Q: What does DFT-r2SCAN give for the orthorhombic BiPd₃ (010) surface (Pmma, orthorhombic) (outermost layer half a layer of PdBi, subsurface 2 Pd)?
A: The work function φ is 4.4 eV.

Q: What does DFT-r2SCAN give for the orthorhombic CdPt₂Sr₂ (011) surface (Immm, orthorhombic) (outermost layer Cd, subsurface Pt)?
A: The work function φ is 3.5 eV.

Task: estimate the DFT-r2SCAN result for the (100) surface of SrCuO3 (Pm-3m).
Answer: work function φ 5.8 eV

Task: estimate the DFT-r2SCAN result for the (0001) surface of HfMoP (P-62m) (ending in Hf3P over Mo3P2).
Answer: work function φ 4.0 eV